PBEsol gives zinc-blende GaSb a volume of the conventional unit cell (8 atoms) of 228.3 Å³ and a volume per atom of 28.53 Å³. r2SCAN predicts that BaRh3Al2 (P6/mmm) has a unit cell volume (Z = 1) of 109.6 Å³. r2SCAN+rVV10 gives AgPbSeBr (P4/nmm) a cell volume of 299.9 Å³ and a number of atoms in the cell of 8. LDA predicts that Ag3In4 (I4/mmm) has a cell volume V (Z = 2) of 278.3 Å³ and a volume per atom of 19.88 Å³. LDA gives ordered Ga0.2Al0.8P0.4As0.6 (I-4m2) a unit cell volume of 426.1 Å³, a number of atoms in the cell of 20 and a volume per atom of 21.31 Å³. MACE-MPA-0 (machine-learned potential) gives V3Ag2 (I4/mmm) (remark: doubtful: it relaxed to a cell whose proportions differ from the given one's by over 8%) a volume of the unit cell (10 atoms) of 153.8 Å³ and a volume per atom of 15.38 Å³. r2SCAN predicts that Y3Sc2Ga3O12 (Ibca) has a unit cell volume of 1946 Å³ and a number of formula units Z of 8. r2SCAN gives Zr2Pd3ZnIn2 (R3m) a conventional cell volume (hexagonal axes, Z = 3) of 427.4 Å³ and a volume per atom of 17.81 Å³.